Calculated properties

| Crystal | Symmetry | System | Theory | Remark | Result |
|---|---|---|---|---|---|
| Er2Ge2O7 | P41212 | Ge on Er's site | r2SCAN with HSE06 band edges | further charges may be stable; 4f levels left out | (+/−) thermodynamic transition level above the valence band edge 3.43 eV; (+/−) thermodynamic transition level below the conduction band edge 2.34 eV |
| InGeTe3 | R-3 | H_i | r2SCAN+rVV10 with HSE06 band edges | - | (+/−) thermodynamic transition level above the valence band edge 0.89 eV; (+/−) thermodynamic transition level below the conduction band edge 0.26 eV |
| germanium-oxygen glass (33.3 at.% Ge and 66.7 at.% O) | - | V_O, mean over sites | HSE06 | this method failed its lab check; a learned potential made the glass | (2+/+) thermodynamic transition level above the valence band edge 2.92 eV; (2+/+) thermodynamic transition level below the conduction band edge 2.30 eV; (+/0) thermodynamic transition level above the valence band edge 2.25 eV; (+/0) thermodynamic transition level below the conduction band edge 2.98 eV; (−/2−) thermodynamic transition level above the valence band edge 4.75 eV; (−/2−) thermodynamic transition level below the conduction band edge 0.48 eV |
| CdTe | P6422 | Te_Cd | HSE06 | - | (2+/+) thermodynamic transition level above the valence band edge 0.15 eV; (2+/+) thermodynamic transition level below the conduction band edge 0.77 eV; (+/0) thermodynamic transition level above the valence band edge 0.39 eV; (+/0) thermodynamic transition level below the conduction band edge 0.53 eV |
| wurtz-stannite CdAg2SiS4 | - | V_S, site 2a at 0 0.39 0.87 | HSE06 | - | (2+/0) thermodynamic transition level above the valence band edge 0.66 eV; (2+/0) thermodynamic transition level below the conduction band edge 1.54 eV; (0/−) thermodynamic transition level above the valence band edge 1.84 eV; (0/−) thermodynamic transition level below the conduction band edge 0.36 eV |
| PbFCl-type neodymium oxychloride | - | iron on the neodymium site | HSE06 | 4f levels left out | (+/0) thermodynamic transition level above the valence band edge 1.57 eV; (+/0) thermodynamic transition level below the conduction band edge 4.50 eV; (0/−) thermodynamic transition level above the valence band edge 2.46 eV; (0/−) thermodynamic transition level below the conduction band edge 3.60 eV; (−/2−) thermodynamic transition level above the valence band edge 6.03 eV; (−/2−) thermodynamic transition level below the conduction band edge 0.03 eV |
| Cs2Ni3S4 | P63/mmc | S vacancy, site 4e at 0 0 0.15 | r2SCAN+rVV10 with HSE06 band edges | - | (+/0) thermodynamic transition level above the valence band edge 0.70 eV; (+/0) thermodynamic transition level below the conduction band edge 1.68 eV; (0/−) thermodynamic transition level above the valence band edge 1.98 eV; (0/−) thermodynamic transition level below the conduction band edge 0.40 eV |
| GeAs2O4 | P21/c | Se on As's site, site 4e at 0.38 0.14 -0.0 | DD-RSH-CAM | - | (+/−) thermodynamic transition level above the valence band edge 2.50 eV; (+/−) thermodynamic transition level below the conduction band edge 2.49 eV; (−/3−) thermodynamic transition level above the valence band edge 2.55 eV; (−/3−) thermodynamic transition level below the conduction band edge 2.45 eV |
| ZnBaF4 | Cmc21 | H_i | r2SCAN with HSE06 band edges | - | (+/−) thermodynamic transition level above the valence band edge 4.83 eV; (+/−) thermodynamic transition level below the conduction band edge 2.30 eV |
| Cu2ZnSnS4 | I-4 | N on S's site | DD-RSH-CAM | - | (0/−) thermodynamic transition level above the valence band edge 1.15 eV; (0/−) thermodynamic transition level below the conduction band edge 0.59 eV |
| ordered Cd0.5Zn0.5Se | P-4m2 | N_Se | r2SCAN+rVV10 with HSE06 band edges | further charges may be stable | (0/−) thermodynamic transition level above the valence band edge 0.23 eV; (0/−) thermodynamic transition level below the conduction band edge 1.61 eV |
| Ru2Ge3 | Pbcn | interstitial H | r2SCAN with HSE06 band edges | - | (+/0) thermodynamic transition level above the valence band edge 0.86 eV; (+/0) thermodynamic transition level below the conduction band edge 0.01 eV |
| alpha-Zn2V2O7 | C2/c | Mo on V's site | HSE06 | further charges may be stable | (+/0) thermodynamic transition level above the valence band edge 3.11 eV; (+/0) thermodynamic transition level below the conduction band edge 0.92 eV |
| RbZr2P3O12 | R-3c | Sc_Zr | r2SCAN with HSE06 band edges | further charges may be stable | (0/−) thermodynamic transition level above the valence band edge 1.53 eV; (0/−) thermodynamic transition level below the conduction band edge 4.79 eV |
| AlMgYSe4 | Imma | Y_Mg | DD-RSH-CAM | - | (+/0) thermodynamic transition level above the valence band edge 1.73 eV; (+/0) thermodynamic transition level below the conduction band edge 0.02 eV |
| Zn2VN3 | Cmc21 | V vacancy | HSE06 | - | (3+/+) thermodynamic transition level above the valence band edge 1.06 eV; (3+/+) thermodynamic transition level below the conduction band edge 1.29 eV |